Calculated properties

At the DFT (r2SCAN) level, CrNi2Ga2 (P2/m, No. 10) shows a unit cell volume (Z = 14) of 955.5 Å³.

At the hybrid DFT (HSE06) level, MgPH (C2, No. 5) shows a conventional cell volume of 671.8 Å³, a number of atoms in the cell of 36 and a volume per atom of 18.66 Å³.

According to PET-OMAD-S (machine-learned potential), Sc2NiPdSb2 (P-4m2, No. 115) has a volume of the conventional unit cell of 117.5 Å³, a number of formula units Z of 1 and a volume per atom of 19.58 Å³.

At the PBE+D3 level, MgHgZn2Te4 (P-4m2) shows a unit cell volume of 247.5 Å³, a number of formula units Z of 1 and a volume per atom of 30.94 Å³.

At the BEEF-vdW level, Ba2ScO3Cl (P4/nmm, No. 129) shows a unit cell volume (Z = 2) of 272.5 Å³ and a volume per atom of 19.47 Å³.

According to r²SCAN+rVV10, Mg2ZrBr6 (R3m) has a unit cell volume (hexagonal axes) of 694.4 Å³, a number of formula units Z of 3 and a volume per atom of 25.72 Å³.

According to DFT (PBEsol), Be3ZnTe3S (R3m, No. 160) has a volume of the unit cell (hexagonal axes, Z = 3) of 511.3 Å³.

According to PET-MAD-S 1.6 (machine-learned potential), RbAlF4 (Pmmn) has a unit cell volume of 327.4 Å³ and a number of formula units Z of 4.

At the DFT (PBE) level, CaLa2Ir3Sn3 (Amm2, No. 38) shows a cell volume (18 atoms) of 412.4 Å³.

According to DFT (PBEsol), SnSi2C3 (I-4m2) has a conventional cell volume (Z = 2) of 144.3 Å³ and a volume per atom of 12.02 Å³.

At the DFT (r2SCAN) level, InNbS2 (P-6m2, No. 187) shows a volume of the unit cell (4 atoms) of 83.36 Å³.

According to DFT (r2SCAN), ZnMoO3 (R3c, No. 161) has a volume of the unit cell (hexagonal axes, 30 atoms) of 323.6 Å³ and a volume per atom of 10.79 Å³.

According to DFT (PBEsol), PbSnTe2 (C2/m, No. 12) has a unit-cell volume (24 atoms) of 775.0 Å³ and a volume per atom of 32.29 Å³.

According to DFT (r2SCAN), CaGa5Si3 (P4/nmm, No. 129) has a cell volume V (18 atoms) of 379.1 Å³.

According to hybrid DFT (HSE06), Ag4Au4SeS3 (Cm, No. 8) has a volume of the conventional unit cell of 608.4 Å³ and a number of formula units Z of 2.

According to r²SCAN+rVV10, Zn3Ti2O7 (Cmc2_1, No. 36) has a unit cell volume (48 atoms) of 484.3 Å³ and a volume per atom of 10.09 Å³.

At the DFT (PBEsol) level, Fe2PtNi (R3m, No. 160) shows a unit cell volume (hexagonal axes) of 148.3 Å³, a number of formula units Z of 3 and a volume per atom of 12.36 Å³.

At the OFR2 level, AuMgCu2 (P4/mmm, No. 123) shows a cell volume of 56.48 Å³ and a number of formula units Z of 1.

According to DFT (r2SCAN), InZr5S8 (Cm, No. 8) has a unit cell volume of 624.7 Å³ and a number of atoms in the cell of 28.

At the DFT (r2SCAN) level, Ni3Zn18Si19P40 (P1) shows a unit cell volume of 1492 Å³ and a number of atoms in the cell of 80.

At the DFT (r2SCAN) level, BaPdIn (P213) shows a conventional cell volume of 377.4 Å³ and a number of atoms in the cell of 12.

At the DFT (PBEsol) level, Na4SrCaV8O24 (P422, No. 89) shows a unit cell volume (38 atoms) of 543.4 Å³.

At the MACE-MPA-0 (machine-learned potential) level, Ta3WB4 (P-1, No. 2) shows a unit cell volume of 178.1 Å³, a number of atoms in the cell of 16 and a volume per atom of 11.13 Å³.

According to PET-OMat-S (machine-learned potential), CaNi2O5 (Pmmn, No. 59) has a volume of the unit cell (16 atoms) of 217.3 Å³.